Simulation summary

| crystal | space group | method | result | observed |
|---|---|---|---|---|
| MnPS4 | C2/m | r²SCAN+rVV10 | E_hull 85 meV per atom; cohesive energy (E_coh) 3.69 eV/atom; Fermi-level density of states 0.13 per eV per atom; bare Sommerfeld coefficient 1.80 mJ/(mol K²); ρ 3.31 g/cm³ | - |
| Cu2Se | P4212 | r²SCAN | E_hull 39 meV per atom; cohesive energy (E_coh) 3.56 eV/atom; Fermi-level density of states 0.015 per eV per atom; bare Sommerfeld coefficient 0.09 mJ/(mol K²); ρ 6.00 g/cm³ | Cu2Se (monoclinic): density 6.84 g/cm³; Cu2Se (phase not stated): cohesive energy 3.34 eV per atom (heats of formation) |
| Yb-Pt-Tl-Pb compound Yb3Pt3TlPb2 | Amm2 | r²SCAN | E_hull 1 meV per atom; cohesive energy (E_coh) 4.28 eV/atom; Fermi-level density of states 0.91 per eV per atom; bare Sommerfeld coefficient 19.26 mJ/(mol K²); ρ 14.1 g/cm³; formation enthalpy with spin-orbit coupling -0.852 eV/atom | - |
| Mg-Zr-Ga compound MgZrGa | I4/mmm | r²SCAN | E_hull 54 meV per atom; cohesive energy (E_coh) 3.84 eV/atom; Fermi-level density of states 0.36 per eV per atom; bare Sommerfeld coefficient 2.55 mJ/(mol K²); ρ 5.26 g/cm³ | - |
| Rh-V-Ga compound Rh2VGa | Pmmn | r²SCAN | E_hull 52 meV per atom; cohesive energy (E_coh) 5.17 eV/atom; Fermi-level density of states 0.51 per eV per atom; bare Sommerfeld coefficient 4.80 mJ/(mol K²); ρ 10.01 g/cm³ | - |
| Ni-Ru-Rh compound Ni2RuRh3 | Fddd | r²SCAN | E_hull 66 meV per atom; cohesive energy (E_coh) 5.26 eV/atom; Fermi-level density of states 1.16 per eV per atom; bare Sommerfeld coefficient 16.44 mJ/(mol K²); ρ 11.44 g/cm³ | - |
| Pd12CuIn3 | P4/mmm | r²SCAN | E_hull 34 meV per atom; cohesive energy (E_coh) 4.13 eV/atom; Fermi-level density of states 0.67 per eV per atom; bare Sommerfeld coefficient 25.3 mJ/(mol K²); ρ 11.27 g/cm³ | - |
| Ca-Pd-Zn compound Ca6PdZn2 | Immm | r²SCAN | E_hull 83 meV per atom; cohesive energy (E_coh) 2.39 eV/atom; Fermi-level density of states 0.80 per eV per atom; bare Sommerfeld coefficient 17.01 mJ/(mol K²); ρ 2.95 g/cm³ | - |
| Y2Zn2Sn | Cmmm | r²SCAN | E_hull 59 meV per atom; cohesive energy (E_coh) 3.46 eV/atom; Fermi-level density of states 0.67 per eV per atom; bare Sommerfeld coefficient 7.90 mJ/(mol K²); ρ 6.35 g/cm³; formation enthalpy with spin-orbit coupling -0.575 eV/atom | - |
| Ca-La-Pt compound CaLaPt | P4/mmm | r²SCAN | E_hull 8 meV per atom; cohesive energy (E_coh) 4.78 eV/atom; Fermi-level density of states 0.69 per eV per atom; bare Sommerfeld coefficient 4.89 mJ/(mol K²); ρ 6.22 g/cm³; formation enthalpy with spin-orbit coupling -0.844 eV/atom | - |
| Ni8AlGe2 | Immm | r²SCAN | E_hull 48 meV per atom; cohesive energy (E_coh) 4.69 eV/atom; Fermi-level density of states 0.51 per eV per atom; bare Sommerfeld coefficient 13.1 mJ/(mol K²); ρ 8.39 g/cm³ | - |
| Hf-Zn-Al compound Hf4Zn2Al5 | P2/m | r²SCAN | E_hull 112 meV per atom; cohesive energy (E_coh) 4.58 eV/atom; Fermi-level density of states 0.41 per eV per atom; bare Sommerfeld coefficient 10.8 mJ/(mol K²); ρ 8.33 g/cm³; formation enthalpy with spin-orbit coupling -0.367 eV/atom | - |
| Ca2HfPt4Ga3 | P-4m2 | r²SCAN | E_hull 48 meV per atom; cohesive energy (E_coh) 5.15 eV/atom; Fermi-level density of states 0.51 per eV per atom; bare Sommerfeld coefficient 12.0 mJ/(mol K²); ρ 10.75 g/cm³; formation enthalpy with spin-orbit coupling -0.960 eV/atom | - |
| Y-Zr-Zn compound YZrZn | Cmcm | r²SCAN | E_hull 47 meV per atom; cohesive energy (E_coh) 3.97 eV/atom; Fermi-level density of states 0.81 per eV per atom; bare Sommerfeld coefficient 5.70 mJ/(mol K²); ρ 5.99 g/cm³ | - |
| V-Mo-Cr compound V4Mo3Cr2 | C2/m | r²SCAN | E_hull 75 meV per atom; cohesive energy (E_coh) 4.75 eV/atom; Fermi-level density of states 0.67 per eV per atom; bare Sommerfeld coefficient 14.22 mJ/(mol K²); ρ 8.11 g/cm³ | - |
| Sc-Mg-Zr compound Sc5MgZr2 | P-1 | r²SCAN | E_hull 93 meV per atom; cohesive energy (E_coh) 4.08 eV/atom; Fermi-level density of states 1.17 per eV per atom; bare Sommerfeld coefficient 22.00 mJ/(mol K²); ρ 3.72 g/cm³ | - |
| Sr-Ru-Ir-Sn compound SrRuIrSn2 | P4/nmm | r²SCAN | E_hull 92 meV per atom; cohesive energy (E_coh) 4.74 eV/atom; Fermi-level density of states 0.63 per eV per atom; bare Sommerfeld coefficient 7.40 mJ/(mol K²); ρ 9.16 g/cm³; formation enthalpy with spin-orbit coupling -0.383 eV/atom | - |
| RhPd14Ga | Amm2 | r²SCAN | E_hull 41 meV per atom; cohesive energy (E_coh) 4.20 eV/atom; Fermi-level density of states 1.15 per eV per atom; bare Sommerfeld coefficient 43.5 mJ/(mol K²); ρ 11.63 g/cm³ | - |
| Ag6LuO8Cl | Fm-3m | r²SCAN | E_hull 0.0 meV per atom; cohesive energy (E_coh) 3.64 eV/atom; Fermi-level density of states 0.58 per eV per atom; bare Sommerfeld coefficient 21.8 mJ/(mol K²); ρ 6.83 g/cm³ | - |
| V-Mo compound VMo8 | I4/mmm | r²SCAN | E_hull 5 meV per atom; cohesive energy (E_coh) 5.57 eV/atom; Fermi-level density of states 0.46 per eV per atom; bare Sommerfeld coefficient 9.63 mJ/(mol K²); ρ 9.82 g/cm³ | - |
| Ba2MgZn4Sn3 | P-4m2 | r²SCAN | E_hull 53 meV per atom; cohesive energy (E_coh) 2.58 eV/atom; Fermi-level density of states 0.33 per eV per atom; bare Sommerfeld coefficient 7.8 mJ/(mol K²); ρ 6.03 g/cm³; formation enthalpy with spin-orbit coupling -0.434 eV/atom | - |
| ZrFe3Ge2 (zirconium iron germanide) | P6_3/mmc | r²SCAN | E_hull 38 meV per atom; cohesive energy (E_coh) 4.88 eV/atom; Fermi-level density of states 0.58 per eV per atom; bare Sommerfeld coefficient 8.28 mJ/(mol K²); ρ 7.66 g/cm³ | - |
| Ba8RhPd2Ag | P2/m | r²SCAN | E_hull 16 meV per atom; cohesive energy (E_coh) 3.06 eV/atom; Fermi-level density of states 0.33 per eV per atom; bare Sommerfeld coefficient 9.5 mJ/(mol K²); ρ 4.64 g/cm³ | - |
| Ni-Cu compound NiCu5 | Cm | r²SCAN | E_hull 28 meV per atom; cohesive energy (E_coh) 3.99 eV/atom; Fermi-level density of states 0.45 per eV per atom; bare Sommerfeld coefficient 6.36 mJ/(mol K²); ρ 9.26 g/cm³ | - |